{"formula": "Ca2GeO4", "sg": "Fddd, no. 70", "case": "at 600 K", "xc": "r²SCAN", "median mean free path Λ of thermal energy carriers [nm]": 14, "median group velocity of heat-carrying phonons [km/s]": 3.3, "median phonon lifetime (heat-carrying modes) [ps]": 3.7}
{"formula": "Co7NiSi16", "sg": "Fm-3m, no. 225", "case": "at 600 K", "xc": "r²SCAN", "median mean free path Λ of thermal energy carriers [nm]": 16, "median group velocity of heat-carrying phonons [km/s]": 4.1, "median phonon lifetime (heat-carrying modes) [ps]": 3.5}
{"formula": "Ge2Pb5S5Se2", "sg": "R3m, no. 160", "xc": "r²SCAN", "m_e* [mₑ]": 0.22}
{"formula": "Al3CrO6", "sg": "Pc, no. 7", "xc": "r2SCAN+U", "cell volume per atom [Å³ per atom]": 8.8}